First-principles data

| Crystal | Space group | Theory | Result |
|---|---|---|---|
| MgAl2Se4 | I-42m | r2SCAN | volume of the conventional unit cell (Z = 2) 354.1 Å³ |
| K4Br3F | Pm-3m | PBEsol | volume of the conventional unit cell 258.8 Å³; number of formula units Z 1 |
| WVN | P4/nmm | PET-OMAD-S (machine-learned potential) | volume of the conventional unit cell (6 atoms) 65.20 Å³ |
| Ni3V2O6 | C2/m | r2SCAN | volume of the conventional unit cell 215.4 Å³; number of atoms in the cell 22 |
| TaNb2SnC2 | P63/mmc | r2SCAN | volume of the conventional unit cell 169.7 Å³; number of formula units Z 2; volume per atom 14.14 Å³ |
| cristobalite-type boron arsenate | - | PBEsol | volume of the conventional unit cell (Z = 2) 139.3 Å³ |
| La8PdAu4 | R-3m | PBEsol | volume of the conventional unit cell (hexagonal axes, Z = 3) 1255 Å³ |
| Mg6SbAs3 | Cm | PET-OMAD-S (machine-learned potential) | volume of the conventional unit cell 443.7 Å³; number of formula units Z 2 |
| NbNi | P4/nmm | MACE-MPA-0 (machine-learned potential) | volume of the conventional unit cell (Z = 2) 58.08 Å³ |
| Mn5Co6Cd | Cmmm | SevenNet-l3i5 (machine-learned potential) | volume of the conventional unit cell (Z = 2) 300.5 Å³ |
| Sn3SeTe2 | P-3m1 | PBEsol | volume of the conventional unit cell (Z = 1) 175.4 Å³ |
| Ac2OsO6 | P21/c | r²SCAN+rVV10 | volume of the conventional unit cell 280.3 Å³; number of formula units Z 2; volume per atom 15.57 Å³ |
| C5Si7 | Cm | PET-MAD-S 1.6 (machine-learned potential) | volume of the conventional unit cell (Z = 2) 287.7 Å³ |
| In2AuBi | F-43m | PBE | volume of the conventional unit cell 416.8 Å³; number of atoms in the cell 16 |
| KLiBeF4 | P63 | r2SCAN | volume of the conventional unit cell (Z = 2) 187.5 Å³; volume per atom 13.39 Å³ |
| Li3LaPBi | P3m1 | PBE | volume of the conventional unit cell 126.7 Å³; number of formula units Z 1 |